At the r2SCAN meta-GGA level, NbAl in Cmmm shows a R at λ = 450 nm of 45 %, a R at λ = 550 nm of 52 %, a R at λ = 633 nm of 57 % and a R at λ = 650 nm of 57 %. At the r2SCAN meta-GGA level, BaAg3Sn2 in C2/m shows a R at λ = 450 nm of 47 %, a R at λ = 550 nm of 48 %, a R at λ = 633 nm of 49 % and a R at λ = 650 nm of 49 %. At the r2SCAN meta-GGA level, ScIr2Zn in P4/mmm shows a R at λ = 450 nm of 47 %, a R at λ = 550 nm of 53 %, a R at λ = 633 nm of 55 % and a R at λ = 650 nm of 54 %. At the r2SCAN meta-GGA level, TlMnSe2 in R-3m shows a R at λ = 450 nm of 30 %, a R at λ = 550 nm of 27 %, a R at λ = 633 nm of 29 % and a R at λ = 650 nm of 29 %. At the r2SCAN meta-GGA level, Hf2GaC in R3m shows a R at λ = 450 nm of 41 %, a R at λ = 550 nm of 42 %, a R at λ = 633 nm of 49 % and a R at λ = 650 nm of 49 %. At the r2SCAN meta-GGA level, SrNiZn in C2/m shows a R at λ = 450 nm of 55 %, a R at λ = 550 nm of 55 %, a R at λ = 633 nm of 54 % and a R at λ = 650 nm of 53 %. According to r2SCAN meta-GGA, Ra2PtCmO6 in Fm-3m has a R at λ = 450 nm of 23 %, a R at λ = 550 nm of 15 %, a R at λ = 633 nm of 12 % and a R at λ = 650 nm of 11 %. According to r2SCAN meta-GGA, Sc4AuSbO in Cmcm has a R at λ = 450 nm of 34 %, a R at λ = 550 nm of 41 %, a R at λ = 633 nm of 51 % and a R at λ = 650 nm of 52 %. According to r2SCAN meta-GGA, Y4Ru3Ga in P4/mmm has a R at λ = 450 nm of 42 %, a R at λ = 550 nm of 48 %, a R at λ = 633 nm of 55 % and a R at λ = 650 nm of 56 %. At the r2SCAN meta-GGA level, MnPd3Au2 in Cmmm shows a R at λ = 450 nm of 54 %, a R at λ = 550 nm of 57 %, a R at λ = 633 nm of 57 % and a R at λ = 650 nm of 57 %. At the r2SCAN meta-GGA level, CaMg2Ag2 in I4/mmm shows a R at λ = 450 nm of 73 %, a R at λ = 550 nm of 85 %, a R at λ = 633 nm of 87 % and a R at λ = 650 nm of 87 %. According to r2SCAN meta-GGA, Ba9Sn3N2 in P-3m1 has a R at λ = 450 nm of 39 %, a R at λ = 550 nm of 48 %, a R at λ = 633 nm of 44 % and a R at λ = 650 nm of 42 %. At the r2SCAN meta-GGA level, Y2ScSnC in P4/mmm shows a R at λ = 450 nm of 43 %, a R at λ = 550 nm of 44 %, a R at λ = 633 nm of 46 % and a R at λ = 650 nm of 46 %. At the r2SCAN meta-GGA level, TiIr3Zn2 in Cmmm shows a R at λ = 450 nm of 52 %, a R at λ = 550 nm of 49 %, a R at λ = 633 nm of 50 % and a R at λ = 650 nm of 49 %. At the r2SCAN meta-GGA level, Ca3Pt3Ge in C2/m shows a R at λ = 450 nm of 43 %, a R at λ = 550 nm of 48 %, a R at λ = 633 nm of 50 % and a R at λ = 650 nm of 51 %. According to r2SCAN meta-GGA, HfTi4Ir5 in P4/mmm has a R at λ = 450 nm of 54 %, a R at λ = 550 nm of 56 %, a R at λ = 633 nm of 53 % and a R at λ = 650 nm of 52 %. At the r2SCAN meta-GGA level, Y3Pd3In2Sn in Amm2 shows a R at λ = 450 nm of 49 %, a R at λ = 550 nm of 47 %, a R at λ = 633 nm of 50 % and a R at λ = 650 nm of 50 %. At the r2SCAN meta-GGA level, NbMnCo2 in Fm-3m shows a R at λ = 450 nm of 60 %, a R at λ = 550 nm of 53 %, a R at λ = 633 nm of 50 % and a R at λ = 650 nm of 49 %. According to r2SCAN meta-GGA, La3RhPd2In3 in P-62m has a R at λ = 450 nm of 47 %, a R at λ = 550 nm of 48 %, a R at λ = 633 nm of 50 % and a R at λ = 650 nm of 51 %. At the r2SCAN meta-GGA level, La2PdPt3P4 in P-4m2 shows a R at λ = 450 nm of 43 %, a R at λ = 550 nm of 41 %, a R at λ = 633 nm of 45 % and a R at λ = 650 nm of 45 %. According to r2SCAN meta-GGA, Sr2Cu2SbP in P-6m2 has a R at λ = 450 nm of 44 %, a R at λ = 550 nm of 48 %, a R at λ = 633 nm of 45 % and a R at λ = 650 nm of 45 %. According to r2SCAN meta-GGA, Ca2AgGa in Amm2 has a R at λ = 450 nm of 53 %, a R at λ = 550 nm of 53 %, a R at λ = 633 nm of 62 % and a R at λ = 650 nm of 63 %. According to r2SCAN meta-GGA, BaCuP2 in Cmcm has a R at λ = 450 nm of 33 %, a R at λ = 550 nm of 36 %, a R at λ = 633 nm of 44 % and a R at λ = 650 nm of 46 %. According to r2SCAN meta-GGA, NiGaAl4 in I41/amd has a R at λ = 450 nm of 66 %, a R at λ = 550 nm of 52 %, a R at λ = 633 nm of 45 % and a R at λ = 650 nm of 43 %. According to r2SCAN meta-GGA, HoCu4Al8 in I4/mmm has a R at λ = 450 nm of 67 %, a R at λ = 550 nm of 65 %, a R at λ = 633 nm of 63 % and a R at λ = 650 nm of 63 %. According to r2SCAN meta-GGA, Nb14MoRh in P4/mmm has a R at λ = 450 nm of 59 %, a R at λ = 550 nm of 63 %, a R at λ = 633 nm of 64 % and a R at λ = 650 nm of 65 %. At the r2SCAN meta-GGA level, YSc2Zr in Amm2 shows a R at λ = 450 nm of 57 %, a R at λ = 550 nm of 60 %, a R at λ = 633 nm of 58 % and a R at λ = 650 nm of 58 %. At the r2SCAN meta-GGA level, Co2NiRh in I-4m2 shows a R at λ = 450 nm of 66 %, a R at λ = 550 nm of 65 %, a R at λ = 633 nm of 65 % and a R at λ = 650 nm of 65 %. According to r2SCAN meta-GGA, La2Sc4Si3O2 in I4/mmm has a R at λ = 450 nm of 40 %, a R at λ = 550 nm of 42 %, a R at λ = 633 nm of 41 % and a R at λ = 650 nm of 40 %. At the r2SCAN meta-GGA level, Nb3SnH2 in Ama2 shows a R at λ = 450 nm of 57 %, a R at λ = 550 nm of 58 %, a R at λ = 633 nm of 57 % and a R at λ = 650 nm of 57 %. At the r2SCAN+rVV10 level, RbMnSe2 in I-4m2 shows a R at λ = 450 nm of 16 %, a R at λ = 550 nm of 9 %, a R at λ = 633 nm of 5 % and a R at λ = 650 nm of 6 %. According to r2SCAN meta-GGA, Sc2ZnSn in P4/mmm has a R at λ = 450 nm of 48 %, a R at λ = 550 nm of 44 %, a R at λ = 633 nm of 43 % and a R at λ = 650 nm of 43 %.